DFT results

Crystal & Space group & Functional & Calculated E$_g$ (one spin channel) [eV] \\
\hline
LiNi$_2$Br$_6$ & C2/m & hybrid DFT (HSE06) & 3.25 \\
Sr$_7$Ru$_6$O$_{21}$ & R3 & hybrid DFT (HSE06) & 1.77 \\
Np$_2$N$_3$ & Ia-3 & hybrid DFT (HSE06) & 3.38 \\
AgMnSe$_2$ & P-3m1 & hybrid DFT (HSE06) & 2.30 \\